rhombohedral lanthanum aluminate in R3̄c, No. 167 / an independent-particle absorption spectrum (r2SCAN, shifted to HSE06's gap) / optical absorption coefficient α at 589 nm 0.00 per μm / birefringence at 589 nm 0.012 / theoretical energy of the absorption threshold above the fundamental gap 0.50 eV
α-lithium aluminate in R3̄m, No. 166 / an independent-particle absorption spectrum (r2SCAN, shifted to HSE06's gap) / optical absorption coefficient α at 589 nm 0.00 per μm / birefringence at 589 nm 0.020 / theoretical energy of the absorption threshold above the fundamental gap 0.11 eV
CsBr4Cl in Pnma / r2SCAN+rVV10 with independent particles and HSE06's gap / optical absorption coefficient α at 589 nm 0.00 per μm